When Co$_{2}$Mn$_{4}$Pd$_{3}$ (space group C2/m) is calculated with DFT-PBEsol (remark: another spin order may be lower), the total magnetic moment is 16.83 μB per formula unit. When Cl$_{6}$K$_{2}$NaSb (space group P2$_{1}$/c) is calculated with HSEsol, the total spin moment per formula unit is 0.00 μB. When Ni$_{2}$Te$_{4}$Zr (space group P$\bar{3}$m1) is calculated with r2SCAN+rVV10, the total magnetic moment is 0.00 μB per formula unit. We ran r2SCAN+U on Mg$_{2}$MnNb$_{2}$O$_{8}$ (space group C2/c) and found that its total spin moment is 0.00 μB per formula unit. When As$_{2}$Fe$_{2}$K (space group I4/mmm) is calculated with DFT-r2SCAN, the net magnetic moment is 0.00 μB per formula unit. We ran r2SCAN+rVV10 on Gd(NH2)3 (space group P6322) and found that its magnetic moment is 0.00 μB/formula unit. We ran DFT-r2SCAN on AgAu$_{3}$O$_{16}$V$_{4}$ (space group P$\bar{1}$) and found that its magnetic moment is 0.00 μB/formula unit. We ran DFT-PBEsol on CaH$_{6}$RhYb (space group F$\bar{4}$3m) and found that its total magnetic moment is 0.00 μB per formula unit. When CrO$_{6}$Pb$_{2}$Ti (space group P4/mmm) is calculated with TPSS (remark: another spin order may be lower), the net moment per formula unit is 2.0 μB. We ran DFT-r2SCAN on NNi$_{9}$ (space group I4/mmm) (remark: the magnetic order is undecided) and found that its total spin moment per formula unit is 0.00 μB. When CaCsF$_{6}$Pu (space group Imma) is calculated with r2SCAN+U, the total spin moment is 5.00 μB per formula unit. When orthorhombic EuF$_{3}$ is calculated with PBE0, the magnetic moment per formula unit is 6.0 μB. We ran DFT-HSE06 on CsCl-type CoSi and found that its magnetic moment per formula unit is 0.94 μB. When Zn4MnTe4Se (space group I-4) is calculated with r2SCAN+rVV10, the magnetic moment is 0.00 μB/formula unit. We ran r2SCAN+rVV10 on InTe$_{4}$Zr$_{2}$ (space group P2/m) and found that its net magnetic moment per f.u. is 0.00 μB. We ran DFT-r2SCAN on Ba$_{2}$O$_{6}$TiY (space group Fm$\bar{3}$m) and found that its net moment per formula unit is 1.0 μB. We ran WC on LiFeTi2O6 (space group R3) (remark: not the ground state) and found that its total magnetic moment is 5.0 μB per formula unit. We ran DFT-r2SCAN on Be$_{2}$Gd$_{2}$O$_{5}$ (space group C2/c) and found that its magnetic moment per formula unit is 0.00 μB. We ran DFT-PBE on TiVMn3 (space group P4/nmm) and found that its magnetic moment is 0.4 μB/formula unit. We ran DFT-PBE on BaTe (space group Cmcm) and found that its net magnetic moment is 0.00 μB per formula unit. We ran r2SCAN+rVV10 on InGeTe3 (space group P-31m) and found that its magnetic moment per formula unit is 0.00 μB. We ran DFT-PBEsol on DyPdAl2 (space group Cmcm) (remark: another spin order may be lower) and found that its net moment per formula unit is 4.92 μB. When ZnAlON (space group Pmn21) is calculated with DFT-r2SCAN, the magnetic moment per formula unit is 0.00 μB. When Li$_{2}$MoO$_{6}$Ti (space group R3) is calculated with DFT-r2SCAN, the magnetic moment is 0.00 μB per formula unit.